Calculated properties

PBE+D3 gives cubic Cu3N a cell volume (Z = 1) of 54.12 Å³.